crystal  symmetry  theory  result
Ag2SnBr6  No. 162  r2SCAN+rVV10  density 5.15 g/cm³; cohesive energy 2.69 eV/atom
CaPdIn4  No. 63  r2SCAN meta-GGA  density 7.10 g/cm³; energy above competing phases 11 meV/atom; cohesive energy 3.16 eV/atom; states at Fermi level 0.32 per eV per atom